With HSE06 hybrid DFT, we obtain for Ru2NiPdP2 (space group P-4m2, #115) a unit-cell volume (Z = 1) of 79.96 Å³.
Calculations on HfSi2P4 (space group R3m) with r2SCAN meta-GGA yield a unit-cell volume (hexagonal axes) of 440.4 Å³, a number of formula units Z of 3 and a volume per atom of 20.97 Å³.
Calculations on CdSiO3 (space group R32) with MACE-MPA-0 (machine-learned potential) yield a unit-cell volume (hexagonal axes, 30 atoms) of 314.6 Å³.
With DFT (PBEsol), we obtain for SnIn (space group C2/m, #12) a unit-cell volume (4 atoms) of 103.2 Å³.